r2SCAN meta-GGA run on Zr₂SiGeO₈ (space group Cm) finished: conventional cell volume (24 atoms) = 302.9 Å³
r2SCAN meta-GGA run on TiTaC2 (space group P4/mmm) finished: volume of the unit cell (Z = 1) = 42.60 Å³
MACE-MPA-0 (machine-learned potential) run on CoRu2Ni3Si6 (space group P4mm) finished: unit cell volume (Z = 1) = 146.7 Å³, volume per atom = 12.23 Å³
GGA-PBEsol run on GeSi2N4 (space group I-42d) finished: unit cell volume = 284.1 Å³, number of formula units Z = 4